Crystal	Space group	Functional	Result
tetragonal Zn3CdSn2O6	P4mm	rev-vdW-DF2	unit cell volume 185.5 Å³; number of atoms in the cell 12
trigonal In2B4N5As	P3m1	PBE+D3(BJ)	unit cell volume 138.1 Å³; number of formula units Z 1
monoclinic BiMo2O7(O3)	P2_1/m	r2SCAN+rVV10	unit cell volume (Z = 2) 365.3 Å³
orthorhombic La8IrRuZn6	Cmmm	PBEsol	unit cell volume 773.3 Å³; number of atoms in the cell 32; volume per atom 24.17 Å³
GaSbP6	R3m	PET-OMAD-S (machine-learned potential)	unit cell volume (hexagonal axes) 452.2 Å³; number of atoms in the cell 24
monoclinic ordered Zr0.5Ti0.5Te2	C2/m	rev-vdW-DF2	unit cell volume (24 atoms) 674.9 Å³; volume per atom 28.12 Å³
orthorhombic ZrPdIn2	Cmcm	r2SCAN	unit cell volume 324.8 Å³; number of formula units Z 4
tetragonal Cu2CoCl4	I-42m	r2SCAN+U	unit cell volume 301.4 Å³; number of atoms in the cell 14; volume per atom 21.53 Å³